Calculated properties

Within r2SCAN+rVV10, ZnAl2Te4 (P-42m) is found to have a gap slope with pressure of -48.3 meV/GPa, a computed gap slope with log volume of 1.98 eV, a computed least direct gap slope with log volume of 1.88 eV and a hydrostatic bulk modulus of 41.0 GPa.